Compound & Space group & Theory & Result \\
\hline
hexagonal MgCo6Ge6 & P6/mmm, hexagonal & PET-OMat-S (machine-learned potential) & unit-cell volume (13 atoms) 171.8 Å³; volume per atom 13.22 Å³ \\
trigonal Ga2AlN2Sb & P3m1, trigonal & DFT (r2SCAN) & unit-cell volume (6 atoms) 98.32 Å³; volume per atom 16.39 Å³ \\
Au2HgSnSSe3 & Cm & PET-OMAD-S (machine-learned potential) & unit-cell volume (16 atoms) 408.6 Å³; volume per atom 25.54 Å³ \\
SrTe3O8 & P42/m & DFT (r2SCAN) & unit-cell volume (Z = 2) 319.9 Å³; volume per atom 13.33 Å³ \\